Computed values

When IrSeI [P63mc] is calculated with r2SCAN+D4, the unit cell volume (6 atoms) is 149.4 Å³. We ran vdW-DF-cx on PtN2O2 [R-3m, no. 166] and found that its unit cell volume (hexagonal axes, Z = 3) is 201.6 Å³. We ran r²SCAN on Bi2Mn2Se5 [P-3m1, no. 164] and found that its unit cell volume is 231.0 Å³ and its number of atoms in the cell is 9. We ran PBE+U on 6H-perovskite Ba3Ir2NiO9 and found that its unit cell volume is 417.0 Å³ and its number of formula units Z is 2. We ran r2SCAN+D3(BJ) on tetragonal BaO2 [I4/mmm, no. 139] and found that its unit cell volume (Z = 2) is 98.44 Å³. When VWIrPt [Pmmm] is calculated with GGA-PBEsol, the unit cell volume is 56.90 Å³ and the number of formula units Z is 1. We ran r²SCAN on MoFe2Pt3 [P4/mmm, no. 123] and found that its unit cell volume (6 atoms) is 85.86 Å³. We ran rev-vdW-DF2 on BiSeI [Pnma, no. 62] and found that its unit cell volume is 395.4 Å³ and its number of atoms in the cell is 12. When Sb2Se2Te [R-3m] is calculated with LDA, the unit cell volume (hexagonal axes, Z = 3) is 407.2 Å³. We ran r²SCAN on La2Ni3Ru3B4 [P6/mmm, no. 191] and found that its unit cell volume is 152.2 Å³ and its number of atoms in the cell is 12. When Fe2CoNiB4 [Pm, no. 6] is calculated with MACE-MPA-0 (machine-learned potential), the unit cell volume is 62.62 Å³ and the number of atoms in the cell is 8. When CoIr2Si4 [C2/m, no. 12] is calculated with SevenNet-l3i5 (machine-learned potential), the unit cell volume (Z = 2) is 195.9 Å³. When V2MoGe6 [C222, no. 21] is calculated with r2SCAN+D3(BJ), the unit cell volume is 259.0 Å³ and the number of formula units Z is 2. When MgNi [R-3m, no. 166] is calculated with vdW-DF-C09, the unit cell volume (hexagonal axes) is 256.1 Å³ and the number of atoms in the cell is 18. When NaCl-type SnSe is calculated with rev-vdW-DF2, the unit cell volume (Z = 4) is 217.8 Å³. When MgZn2O3 [I-4m2] is calculated with rigid-ion Morse (force field), the unit cell volume (12 atoms) is 141.7 Å³ and the volume per atom is 11.81 Å³.